DFT results

r²SCAN predicts that Ru1 Y1 Zn2 (Pnma, no. 62) has an absorption cross section per unit volume of a small sphere in water from 400 to 700 nm of 16 μm²/μm³ and an absorption cross section per unit volume of a small sphere in water from 700 to 1350 nm of 4.6 μm²/μm³.